[r2SCAN+SOC] Bi2MgPtO6 (space group No. 14): S (undoped, τ ∝ 1/DOS, 900 K) = -900 μV/K
[HSE06+SOC] antiperovskite Sr3SnO (space group Pm-3m): S (undoped, τ ∝ 1/DOS, 300 K) = 39 μV/K, S (undoped, τ ∝ 1/DOS, 600 K) = 28 μV/K, S (undoped, τ ∝ 1/DOS, 900 K) = 24 μV/K
[HSE06+SOC] Ca3SnF2 (space group Cmcm): S (undoped, τ ∝ 1/DOS, 900 K) = -649 μV/K
[HSE06+SOC] ordered Mg0.25Hg0.75Te (space group No. 121): S (undoped, τ ∝ 1/DOS, 300 K) = -871 μV/K, S (undoped, τ ∝ 1/DOS, 600 K) = -424 μV/K, S (undoped, τ ∝ 1/DOS, 900 K) = -277 μV/K
[r2SCAN+SOC] Nb2PdS5 (space group No. 12) (remark: The undoped crystal's own electrons and holes change the coefficient by 10 μV/K or more up to 10²¹ per cm³ at 300 K, up to 10²¹ at 600 K and up to 10²¹ at 900 K, and the second set's often at heavier doping and lower temperature too. Those values, of which some even have their sign reversed, hang on the overlap, and on giving electrons and holes the same relaxation time. r2SCAN can close a real gap. HSE06 gives these bands no gap): S (undoped, τ ∝ 1/DOS, 300 K) = -87 μV/K, S (undoped, τ ∝ 1/DOS, 600 K) = -58 μV/K, S (undoped, τ ∝ 1/DOS, 900 K) = -48 μV/K
[r2SCAN+SOC] AgHg2BS4 (space group Pmn21) (remark: The undoped crystal's own electrons and holes change the coefficient by 10 μV/K or more up to 10¹⁸ per cm³ at 900 K, and the second set's often at heavier doping and lower temperature too. Those values hang on the gap, and on giving electrons and holes the same relaxation time. r2SCAN usually makes a gap too narrow. HSE06 gives these bands a gap of 1.63 eV): S (undoped, τ ∝ 1/DOS, 600 K) = -791 μV/K, S (undoped, τ ∝ 1/DOS, 900 K) = -509 μV/K
[HSE06+SOC] cubic CsSnBr3 (space group No. 221): S (undoped, τ ∝ 1/DOS, 300 K) = 408 μV/K, S (undoped, τ ∝ 1/DOS, 600 K) = 272 μV/K, S (undoped, τ ∝ 1/DOS, 900 K) = 208 μV/K